formula & symmetry & theory & result \\
\hline
cubic ZnS (110)/Ta2O5 (100) & - & r2SCAN+rVV10 with HSE06 band edges & VBO (ZnS − Ta2O5) 2.27 eV; CBO (ZnS − Ta2O5) 0.99 eV \\
SrHgRe2O8 & C2/m & r2SCAN+rVV10 shifted to the HSE06 gap & threshold energy for direct absorption of 1 per micrometer 3.34 eV; calculated absorption onset relative to the band gap 0.01 eV; threshold energy for direct absorption of 10 per micrometer 3.66 eV; direct optical absorption coefficient α at λ = 589 nm 0.00 per μm; limiting efficiency of a 0.5-micrometre-thick solar cell based on the direct absorption spectrum 2.0 % \\